First-principles data

formula; symmetry; system; theory; remark; result
triclinic C10H8AgCuN5O8; P-1, no. 2; -; r²SCAN+rVV10; -; hole mass (along b) 6.9 m_e
tetragonal BaPdGeSi2; I4mm, no. 107; -; SevenNet-l3i5 (machine-learned potential); -; volume 21.2 Å³/atom
tetragonal NpIr2B2C; I4/mmm, no. 139; -; r²SCAN; -; "unscreened plasma energy of free electrons 4.38 eV; sunlight absorbed by an opaque piece 46 %; daylight through a 10 nm film 25 %; mean interband ε2 from 800 to 2500 nm 24"
orthorhombic NiCuGe; Amm2, no. 38; -; AM05; -; energy of formation -0.02 eV/atom
tetragonal SrCeHg2; P4/mmm, no. 123; -; HSE06; -; "density of states within about 0.4 eV of the Fermi level 0.543 states/eV per atom; spin polarisation near the Fermi level 1.09 %; largest spin moment on one atom 1.017 μB"
monoclinic ordered Mg0.5Cd0.25Zn0.25Se (010) surface; Cm, no. 8; thickness t = 10.4 Å; r²SCAN; -; surface ionization energy 6.26 eV
Ir2In2B; Immm; -; HSE06; -; energy of formation -0.34 eV/atom
hexagonal Ti3Ir2Ga3; P-62m, no. 189; -; r²SCAN; -; "absorption of a small sphere in water (400 to 700 nm) 11 μm²/μm³; absorption of a small sphere in water (700 to 1350 nm) 3.2 μm²/μm³"
triclinic Ta2AgBr12; P-1, no. 2; -; rVV10; -; lowest optical phonon at the zone centre (negative if imaginary) 27.17 cm⁻¹
orthorhombic Ba3SiO; Pnma, no. 62; -; r²SCAN+rVV10; -; "vibrational free energy (50 K) 23 meV/atom; vibrational free energy (100 K) 16 meV/atom; vibrational free energy (200 K) -11 meV/atom; vibrational free energy (298 K) -49 meV/atom; vibrational free energy (600 K) -210 meV/atom; vibrational free energy (1000 K) -484 meV/atom"
D8m Mo5Si3; -; dilute B at the Si position (BSi); r²SCAN; with a chemical potential of -0.75 eV for the replaced atom; heat of solution from its element -0.13 eV
tetragonal Sc2ZrZn; P4/mmm, no. 123; -; r²SCAN; -; "absorption of a small sphere in water (400 to 700 nm) 18 μm²/μm³; absorption of a small sphere in water (700 to 1350 nm) 6.6 μm²/μm³"
trigonal TiCu2P2; P-3m1, no. 164; -; r²SCAN; -; "mean Bader charge (Ti) 1.57 e; mean Bader charge (Cu) 0.30 e; mean Bader charge (P) -1.08 e"
monoclinic HfO2; -; Li–Y complex (Li_i–Y_Hf); PBE0; -; transition level above valence band (+1/0) 0.67 eV
melt-quenched amorphous Ga0.39Ta0.33Hf0.28Ox; -; -; r²SCAN+rVV10; a learned potential made the glass; "Cahill-Pohl minimum thermal conductivity at 300 K 0.86 W/(m K); Cahill-Pohl minimum thermal conductivity at high temperature 0.95 W/(m K); longitudinal speed of sound 4.61 km/s; transverse speed of sound 2.37 km/s"
tetragonal Hg3Cd3In; I4mm, no. 107; -; r²SCAN; -; "spin polarisation of the current, negative for the minority spin 0.00 %; lowest plasma frequency of any direction 6.42 eV; highest plasma frequency of any direction 7.60 eV; resistivity times mean free path 12.5 10⁻¹⁶ Ω m²; resistivity times mean free path, along the best axis 11.6 10⁻¹⁶ Ω m²; resistivity times mean free path, along the worst axis 14.8 10⁻¹⁶ Ω m²"
anti-Ruddlesden-Popper Ca4Sb2O; I4/mmm; -; r²SCAN + SOC; -; "undoped conductivity over relaxation time (600 K) 0.00011 ×10¹⁸ per Ω m s; undoped conductivity over relaxation time (900 K) 0.0062 ×10¹⁸ per Ω m s"
orthorhombic Ti2TaMoSi4; Pmm2, no. 25; neutral missing Mo atom (VMo), relative to the pure elements, supercell of 32 atoms; PET-OMAD-S (machine-learned potential); -; defect formation energy 2.28 eV
hexagonal AsS2; P63/mmc, no. 194; -; LDA (VWN); -; density of states within about 0.2 eV of the Fermi level 0.571 states/eV per atom
orthorhombic CrFe2Zn; Cmm2, no. 35; -; r²SCAN; -; net moment 1.11 μB/atom
rhombohedral ordered CuAl0.5Ga1.5O4; R-3m, no. 166; -; PBEsol; -; bulk modulus 186 GPa
orthorhombic CsTmZnTe3; Cmcm, no. 63; -; r²SCAN+rVV10; -; "vibrational free energy (50 K) 16 meV/atom; vibrational free energy (100 K) 8 meV/atom; vibrational free energy (200 K) -24 meV/atom; vibrational free energy (298 K) -68 meV/atom; vibrational free energy (600 K) -246 meV/atom; vibrational free energy (1000 K) -543 meV/atom"
monoclinic BiIn2GaS6; P21/m, no. 11; missing Ga atom (VGa); r²SCAN+rVV10 with HSE06 band edges; further charges may be stable; "zero phonon line (hole capture at charge -3) 1.42 eV; relaxation energy (hole capture at charge -3) 0.34 eV; mean phonon energy (hole capture at charge -3) 29 meV; lower bound on the Huang Rhys factor (hole capture at charge -3) 11.8; classical barrier to nonradiative capture (hole capture at charge -3) 0.86 eV; emission peak if radiative (hole capture at charge -3) 1.08 eV"
orthorhombic ordered Sn0.5Ge0.5; Pmna, no. 53; -; r²SCAN+D3(BJ); -; density of states within about 0.2 eV of the Fermi level 0.068 states/eV per atom